Calculated properties

Formula, Space group, Method, Remark, Result
Rb₂Bi₂Se₃O₉F₂, "Cm, no. 8", r2SCAN meta-GGA, -, max. phonon frequency 830 cm⁻¹; highest long-wavelength LO phonon frequency ωLO 830 cm⁻¹; mean vibrational frequency 284 cm⁻¹; Debye temp. (from avg. phonon frequency) 544 K; largest gap in the vibrational density of states (VDOS) 139 cm⁻¹; ZPE 52.8 meV per atom
Cu₄Zr₃Si₆, "I4/mmm, no. 139", r2SCAN meta-GGA, -, max. phonon frequency 509 cm⁻¹; mean vibrational frequency 234 cm⁻¹; Debye temp. (from avg. phonon frequency) 449 K; largest gap in the vibrational density of states (VDOS) 115 cm⁻¹; ZPE 43.5 meV per atom; specific heat cv at 298 K 0.414 J/g·K
orthorhombic perovskite rubidium niobate, -, r2SCAN meta-GGA, -, max. phonon frequency 872 cm⁻¹; highest long-wavelength LO phonon frequency ωLO 798 cm⁻¹; mean vibrational frequency 324 cm⁻¹; Debye temp. (from avg. phonon frequency) 622 K; largest gap in the vibrational density of states (VDOS) 59 cm⁻¹; ZPE 60.3 meV per atom
Ti₂MnBa₃O₉, "P6₃mc, no. 186", r²SCAN+U, -, max. phonon frequency 777 cm⁻¹; highest long-wavelength LO phonon frequency ωLO 777 cm⁻¹; mean vibrational frequency 325 cm⁻¹; Debye temp. (from avg. phonon frequency) 623 K; largest gap in the vibrational density of states (VDOS) 23 cm⁻¹; ZPE 60.4 meV per atom
LiEuPS4, I41/acd, r2SCAN meta-GGA, -, max. phonon frequency 583 cm⁻¹; mean vibrational frequency 251 cm⁻¹; Debye temp. (from avg. phonon frequency) 482 K; largest gap in the vibrational density of states (VDOS) 77 cm⁻¹; ZPE 46.7 meV per atom; specific heat cv at 298 K 0.471 J/g·K
NaTiO₅P, "P2₁/c, no. 14", r2SCAN meta-GGA, -, max. phonon frequency 1143 cm⁻¹; highest long-wavelength LO phonon frequency ωLO 1140 cm⁻¹; mean vibrational frequency 453 cm⁻¹; Debye temp. (from avg. phonon frequency) 869 K; largest gap in the vibrational density of states (VDOS) 84 cm⁻¹; ZPE 84.2 meV per atom
PaCe₂Sr₃N₆, "C2/m, no. 12", r2SCAN meta-GGA, -, max. phonon frequency 554 cm⁻¹; mean vibrational frequency 226 cm⁻¹; Debye temp. (from avg. phonon frequency) 433 K; largest gap in the vibrational density of states (VDOS) 48 cm⁻¹; ZPE 42.0 meV per atom; specific heat cv at 298 K 0.311 J/g·K
GaInMnF₆, "P312, no. 149", r²SCAN+U, -, max. phonon frequency 515 cm⁻¹; mean vibrational frequency 241 cm⁻¹; Debye temp. (from avg. phonon frequency) 462 K; largest gap in the vibrational density of states (VDOS) 20 cm⁻¹; ZPE 44.8 meV per atom; specific heat cv at 298 K 0.551 J/g·K
HfP₂S₈, "P4̄n2, no. 118", r²SCAN+rVV10, -, max. phonon frequency 666 cm⁻¹; highest long-wavelength LO phonon frequency ωLO 665 cm⁻¹; mean vibrational frequency 269 cm⁻¹; Debye temp. (from avg. phonon frequency) 516 K; largest gap in the vibrational density of states (VDOS) 70 cm⁻¹; ZPE 50.0 meV per atom
PtGeSeS₂, "C2/m, no. 12", r²SCAN+rVV10, -, max. phonon frequency 417 cm⁻¹; highest long-wavelength LO phonon frequency ωLO 415 cm⁻¹; mean vibrational frequency 212 cm⁻¹; Debye temp. (from avg. phonon frequency) 406 K; largest gap in the vibrational density of states (VDOS) 25 cm⁻¹; ZPE 39.4 meV per atom
ZnCd₃Se₄, "P4̄3m, no. 215", r²SCAN+rVV10, -, max. phonon frequency 221 cm⁻¹; highest long-wavelength LO phonon frequency ωLO 221 cm⁻¹; mean vibrational frequency 131 cm⁻¹; Debye temp. (from avg. phonon frequency) 252 K; largest gap in the vibrational density of states (VDOS) 13 cm⁻¹; ZPE 24.4 meV per atom
CrTeS, "F4̄3m, no. 216", r2SCAN meta-GGA, -, max. phonon frequency 376 cm⁻¹; mean vibrational frequency 185 cm⁻¹; Debye temp. (from avg. phonon frequency) 356 K; largest gap in the vibrational density of states (VDOS) 36 cm⁻¹; ZPE 34.5 meV per atom; specific heat cv at 298 K 0.325 J/g·K
PbC₁₀N₂H₈Br₂, "C2/m, no. 12", r²SCAN+rVV10, -, max. phonon frequency 3198 cm⁻¹; highest long-wavelength LO phonon frequency ωLO 3198 cm⁻¹
HoLiGe, "P6̄2m, no. 189", r2SCAN meta-GGA, "may be too low, without LO-TO splitting", max. phonon frequency 415 cm⁻¹
MnMgAg₂O₄, "P2/m, no. 10", r²SCAN+U, -, max. phonon frequency 676 cm⁻¹; highest long-wavelength LO phonon frequency ωLO 665 cm⁻¹; mean vibrational frequency 350 cm⁻¹; Debye temp. (from avg. phonon frequency) 672 K; largest gap in the vibrational density of states (VDOS) 0 cm⁻¹; ZPE 65.2 meV per atom
TaTi₄N₄, "I4/m, no. 87", r2SCAN meta-GGA, -, max. phonon frequency 628 cm⁻¹; mean vibrational frequency 378 cm⁻¹; Debye temp. (from avg. phonon frequency) 726 K; largest gap in the vibrational density of states (VDOS) 149 cm⁻¹; ZPE 70.4 meV per atom; specific heat cv at 298 K 0.391 J/g·K